Computed values

| Compound | Symmetry | Theory | ⟨ε2^inter⟩ (800–2500 nm) |
|---|---|---|---|
| Ta3WRu2 | Imma | DFT-r2SCAN | 41 |
| YSc3Pd4 | P4/mmm | DFT-r2SCAN | 10 |
| RhSi2 | Cmce | DFT-r2SCAN | 27 |
| La6NiGe2 | P-62m | DFT-r2SCAN | 46 |
| LuNiGe2 | Cmcm | DFT-r2SCAN | 30 |
| Y2PdSi | Amm2 | DFT-r2SCAN | 31 |
| Sc4CSeS2 | P2/m | DFT-r2SCAN | 11 |
| Sr7Sb3O2 | I4/mmm | r²SCAN+rVV10 | 6.2 |
| La3Ni4P4O2 | I4/mmm | DFT-r2SCAN | 21 |
| V2RhIr3 | Cmmm | DFT-r2SCAN | 61 |
| Sc4GePTe2 | P2/m | DFT-r2SCAN | 5.9 |
| CaScBi2 | R-3m | r²SCAN+rVV10 | 15 |
| SrPtSn3 | I4mm | DFT-r2SCAN | 32 |
| SrReO2N | Pmma | DFT-r2SCAN | 3.2 |
| BaLaAu2Sb2 | P63/mmc | r²SCAN+rVV10 | 9.6 |
| Zr2Pd3Au | P4mm | DFT-r2SCAN | 19 |
| Sc4SnAsTe2 | P2/m | DFT-r2SCAN | 9.8 |
| CaPd8Cu4 | I4/mmm | DFT-r2SCAN | 37 |
| Ag5Au2Sn | Pbam | DFT-r2SCAN | 46 |
| ScZr2GaC | P4/mmm | DFT-r2SCAN | 6.9 |
| HfPd5 | C2/m | DFT-r2SCAN | 34 |
| MgMo4Ir5 | P4/mmm | DFT-r2SCAN | 42 |
| Sr2Ca6IrAu | Fm-3m | DFT-r2SCAN | 29 |